Calculated properties

[DFT (r2SCAN)] LaAgBiSb [P4/nmm]: unit cell volume (Z = 2) = 221.9 Å³
[WC] KLi2NaTe2 [P4mm, No. 99]: unit cell volume = 163.4 Å³, number of atoms in the cell = 6
[PET-OMat-S (machine-learned potential)] Ga2InN2Sb [Imm2, No. 44]: unit cell volume (Z = 2) = 231.8 Å³
[Stillinger-Weber (force field)] Cd2S2Se3Zn3 [Imm2, No. 44]: unit cell volume = 468.2 Å³, number of formula units Z = 2, volume per atom = 23.41 Å³
[DFT-PBEsol] NbMo2Al [P42/mmc]: unit cell volume = 124.5 Å³, number of atoms in the cell = 8
[GFN1-xTB (tight binding)] GeSi [Imm2, No. 44]: unit cell volume (16 atoms) = 370.5 Å³
[DFT (r2SCAN)] AuCo7In4 [P2/m, No. 10]: unit cell volume (Z = 1) = 172.5 Å³
[PBE+D3] cubic calcium zirconium trioxide: unit cell volume (5 atoms) = 69.60 Å³
[AM05] zinc tungsten oxide [P2/c, No. 13]: unit cell volume (12 atoms) = 132.3 Å³, volume per atom = 11.03 Å³
[DFT (r2SCAN)] SiHS [R3]: unit cell volume (hexagonal axes) = 1196 Å³, number of atoms in the cell = 54, volume per atom = 22.15 Å³
[r2SCAN+rVV10] Cl4SrZn [I4_1/a, No. 88]: unit cell volume (24 atoms) = 597.1 Å³
[PET-OMAD-S (machine-learned potential)] Bi2Cd8CsP4Rb [C2/m, No. 12]: unit cell volume = 887.5 Å³, number of formula units Z = 2, volume per atom = 27.74 Å³
[DFT (r2SCAN)] NiV8 [I4/mmm, No. 139]: unit cell volume = 231.8 Å³, number of atoms in the cell = 18
[DFT-PBE] GaIn2LaO6 [R3, No. 146]: unit cell volume (hexagonal axes, 30 atoms) = 393.5 Å³
[rVV10] HfTaSe3Te [P3m1]: unit cell volume = 153.2 Å³, number of atoms in the cell = 6
[LAK] CdMgTe2 [P-4m2, No. 115]: unit cell volume = 143.9 Å³, number of atoms in the cell = 4
[r2SCAN+rVV10] N5Ta4 [I4/m, No. 87]: unit cell volume = 199.8 Å³, number of atoms in the cell = 18
[DFT-PBEsol] CaCd3Te5Zn [R3m, No. 160]: unit cell volume (hexagonal axes, Z = 3) = 1031 Å³, volume per atom = 34.38 Å³
[DFT (r2SCAN)] In3O2Sr7 [Cmmm, No. 65]: unit cell volume (Z = 2) = 685.2 Å³, volume per atom = 28.55 Å³
[PET-OMat-S (machine-learned potential)] VCo4Ni3Si4 [Pm]: unit cell volume = 133.0 Å³, number of atoms in the cell = 12
[DFT (r2SCAN)] chalcopyrite AlGaP2: unit cell volume = 326.7 Å³, number of formula units Z = 4
[DFT (r2SCAN)] MgCuO2 [Cmme]: unit cell volume = 149.1 Å³, number of formula units Z = 4
[BLYP] matlockite-type strontium fluoride chloride [P4/nmm, No. 129]: unit cell volume = 127.5 Å³, number of atoms in the cell = 6
[DFT (r2SCAN)] MoRh2W [Pmmm, No. 47]: unit cell volume = 58.23 Å³, number of formula units Z = 1